thallium cerium telluride Tl₉CeTe₆ (#87)
functional: r²SCAN+rVV10
B/G: 1.97
longitudinal acoustic velocity: 2.43 km/s
sound velocity v_T (shear mode): 1.34 km/s
Debye-averaged speed of sound: 1.49 km/s
Debye temp.: 139 K
glass limit of κ_lat: 0.28 W/mK

RbSbS₃ (#4)
functional: r²SCAN+rVV10 shifted to the HSE06 gap
b-axis refractive index at 589 nm: 2.41
refractive index at 589 nm at 24° to the c axis: 2.52
RI at 589 nm (vibration direction 32° from a): 2.73